Simulation summary

Calculations on Ni9Ru2Cr (space group P4/mmm) with PBEsol (remark: another spin order may be lower) yield a net magnetic moment of 2.20 μB per formula unit.
Calculations on ScBiTe3 (space group Pnma) with r2SCAN+rVV10 yield a net magnetic moment of 0.00 μB per formula unit.
Calculations on Sb3AsO2S4 (space group P-1) with r2SCAN+D4 yield a net magnetic moment of 0.00 μB per formula unit.
Calculations on NiFe3As8 (space group P2/m) with AM05 (remark: other calculations of this phase find no net moment) yield a net magnetic moment of 0.89 μB per formula unit.